Formula, Space group, Theory, Result
rhombohedral MoSTe, R3m, LDA, "volume of the unit cell (hexagonal axes, 9 atoms) 177.9 Å³"
monoclinic Hf₃Se₁₀Zr₂, C2/m, rVV10, volume of the unit cell 776.9 Å³; number of formula units Z 2
Ba2MgWO6, P-3m1, r2SCAN+U, volume of the unit cell 150.0 Å³; number of formula units Z 1; volume per atom 15.00 Å³
BaFe2P2O8, R-3, r2SCAN, "volume of the unit cell (hexagonal axes, 39 atoms) 477.4 Å³"